Simulation summary

strontium zinc sulfide Sr2ZnS3 (space group Pnma), Fe dopant on a Zn site, at the defect's most favorable μ limit by r2SCAN with HSE06 band edges -> formation energy with Fermi level in mid gap 0.01 eV